Simulation summary

| Crystal | Symmetry | Theory | Remark | Average electron effective mass [m_e] |
|---|---|---|---|---|
| Au5BiF8 | C2/m | DFT (PBEsol) | doubtful | 0.57 |
| C32H32N2O3 | C2 | r2SCAN+rVV10 | - | 20.00 |
| Cd$_3$ZnSTe$_3$ | P3m1 | r2SCAN meta-GGA | - | 0.12 |
| SrScAgTe$_3$ | P2$_1$/m | HISS+SOC | - | 0.42 |
| Rb$_2$MoIBr$_5$ | I4mm | r2SCAN+U+rVV10 | - | 1.40 |
| Cs$_4$ZnP$_2$ | R$\bar{3}$m | r2SCAN+rVV10 | - | 0.34 |
| Ga3Al2P3Sb2 | Imm2 | r2SCAN+D3(BJ) | - | 0.40 |
| C2H4AgN3S2 | P21/c, monoclinic | r2SCAN+rVV10 | - | 3.50 |
| Gd$_2$NF$_3$ | Ibam | r2SCAN meta-GGA | - | 0.85 |
| ThS$_2$Br$_2$ | C2/m | r2SCAN+rVV10 | - | 3.00 |
| niobium pyrophosphate | P2$_1$ | r2SCAN meta-GGA | - | 3.70 |
| LiNpSe2 | R-3m | r2SCAN meta-GGA | - | 0.34 |